Computed values

compound, space group, functional, result
Ti4Ru, "P-1, no. 2", r²SCAN, volume of the conventional unit cell 80.26 Å³; number of atoms in the cell 5; volume per atom 16.05 Å³
LuSn3, Cmcm, r²SCAN, cell volume V 411.8 Å³; number of formula units Z 4; volume per atom 25.74 Å³